At the r2SCAN level, trigonal LaYNi2Ga2 (P-3m1) shows an interband ε2 (3 eV) of 9.6 and an interband ε2 (5 eV) of 5.9.
According to r2SCAN, cubic TiPdCuGa (F-43m) has an interband ε2 (3 eV) of 17 and an interband ε2 (5 eV) of 9.8.
According to r2SCAN, tetragonal Sr2Ir3CuSb4 (P-4m2) has an interband ε2 (0.5 eV) of 55, an interband ε2 (0.75 eV) of 41, an interband ε2 (1 eV) of 27, an interband ε2 (1.25 eV) of 21, an interband ε2 (1.5 eV) of 17 and an interband ε2 (2 eV) of 8.6.
According to r2SCAN, SrAlSi (P63/mmc) has an interband ε2 (0.5 eV) of 2.7, an interband ε2 (0.75 eV) of 3.0, an interband ε2 (1 eV) of 17, an interband ε2 (1.25 eV) of 8.5, an interband ε2 (1.5 eV) of 5.7 and an interband ε2 (2 eV) of 5.3.
At the r2SCAN level, BaAu2Zn2 (P4/nmm) shows an interband ε2 (3 eV) of 6.5 and an interband ε2 (5 eV) of 5.7.
At the r2SCAN level, orthorhombic Cu6GaSn (Pmm2) shows an interband ε2 (0.5 eV) of 66, an interband ε2 (0.75 eV) of 23, an interband ε2 (1 eV) of 9.4, an interband ε2 (1.25 eV) of 5.1, an interband ε2 (1.5 eV) of 3.5 and an interband ε2 (2 eV) of 3.7.
At the r2SCAN level, cubic Ca3Ni4Zn4 (I-43m) shows an interband ε2 (3 eV) of 8.2 and an interband ε2 (5 eV) of 4.6.
At the r2SCAN level, hexagonal CaPd6Bi4 (P-6m2) shows an interband ε2 (3 eV) of 10 and an interband ε2 (5 eV) of 6.7.
At the r2SCAN level, tetragonal MgCo3Ga2 (P4/mmm) shows an interband ε2 (3 eV) of 9.6 and an interband ε2 (5 eV) of 12.
According to r2SCAN, rhombohedral iridium(VI) oxide (R-3c) has an interband ε2 (3 eV) of 5.8 and an interband ε2 (5 eV) of 4.1.
According to r2SCAN, orthorhombic ZrNi5B2 (Immm) has an interband ε2 (3 eV) of 11 and an interband ε2 (5 eV) of 7.2.
At the r2SCAN level, CoNi2PdN (P4/mmm) shows an interband ε2 (3 eV) of 10 and an interband ε2 (5 eV) of 8.4.
At the r2SCAN level, rhombohedral LuScO2 (R-3m) shows an interband ε2 (0.5 eV) of 25, an interband ε2 (0.75 eV) of 14, an interband ε2 (1 eV) of 11, an interband ε2 (1.25 eV) of 9.8, an interband ε2 (1.5 eV) of 11 and an interband ε2 (2 eV) of 7.9.
At the r2SCAN level, orthorhombic Nb6W5Al (Immm) shows an interband ε2 (0.5 eV) of 81, an interband ε2 (0.75 eV) of 69, an interband ε2 (1 eV) of 51, an interband ε2 (1.25 eV) of 45, an interband ε2 (1.5 eV) of 40 and an interband ε2 (2 eV) of 28.
At the r2SCAN level, orthorhombic NbRhIn (Immm) shows an interband ε2 (3 eV) of 17 and an interband ε2 (5 eV) of 11.
According to r2SCAN, Ru2As3 (C2/m) has an interband ε2 (0.5 eV) of 17, an interband ε2 (0.75 eV) of 19, an interband ε2 (1 eV) of 17, an interband ε2 (1.25 eV) of 18, an interband ε2 (1.5 eV) of 21 and an interband ε2 (2 eV) of 20.
At the r2SCAN level, tetragonal BaAgAu2Sn (I-4m2) shows an interband ε2 (0.5 eV) of 45, an interband ε2 (0.75 eV) of 30, an interband ε2 (1 eV) of 32, an interband ε2 (1.25 eV) of 23, an interband ε2 (1.5 eV) of 19 and an interband ε2 (2 eV) of 16.
According to r2SCAN, monoclinic Ba3Cu2P4 (C2/m) has an interband ε2 (3 eV) of 9.6 and an interband ε2 (5 eV) of 6.7.
At the r2SCAN level, tetragonal YTa2Si2 (I4/mmm) shows an interband ε2 (0.5 eV) of 26, an interband ε2 (0.75 eV) of 19, an interband ε2 (1 eV) of 16, an interband ε2 (1.25 eV) of 19, an interband ε2 (1.5 eV) of 22 and an interband ε2 (2 eV) of 23.
According to r2SCAN, tetragonal MoCrGa (I4mm) has an interband ε2 (0.5 eV) of 40, an interband ε2 (0.75 eV) of 36, an interband ε2 (1 eV) of 24, an interband ε2 (1.25 eV) of 25, an interband ε2 (1.5 eV) of 31 and an interband ε2 (2 eV) of 32.
At the r2SCAN level, Nb3MnGa2C2 (P3m1) shows an interband ε2 (3 eV) of 19 and an interband ε2 (5 eV) of 14.
According to r2SCAN, TmZn2 (Imma) has an interband ε2 (0.5 eV) of 55, an interband ε2 (0.75 eV) of 61, an interband ε2 (1 eV) of 46, an interband ε2 (1.25 eV) of 24, an interband ε2 (1.5 eV) of 19 and an interband ε2 (2 eV) of 12.
At the r2SCAN level, orthorhombic La4NiPt3 (Pmm2) shows an interband ε2 (3 eV) of 13 and an interband ε2 (5 eV) of 8.1.
According to r2SCAN, tetragonal Sc5Ni2Ru (I4/mcm) has an interband ε2 (3 eV) of 18 and an interband ε2 (5 eV) of 6.6.